DFT results

formula	symmetry	method	result
ZnSb2O4	P42/mbc	r2SCAN	E_above_hull 0.0 meV/atom; atomisation energy per atom 4.04 eV per atom; ρ$_{calc}$ 5.68 g cm⁻³; E$_{form}$ (SOC) -1.470 eV per atom
TlCdSnCl5	C2/c	r2SCAN+rVV10	E_above_hull 99 meV/atom; atomisation energy per atom 2.93 eV per atom; ρ$_{calc}$ 4.13 g cm⁻³; E$_{form}$ (SOC) -1.192 eV per atom
BaLa$_{2}$MgO$_{5}$	Immm	r2SCAN	E_above_hull 20 meV/atom; atomisation energy per atom 6.18 eV per atom; ρ$_{calc}$ 6.15 g cm⁻³
Ca$_{5}$Sn$_{2}$Sb	I4/mcm	r2SCAN	E_above_hull 10 meV/atom; atomisation energy per atom 3.33 eV per atom; ρ$_{calc}$ 3.72 g cm⁻³; E$_{form}$ (SOC) -0.896 eV per atom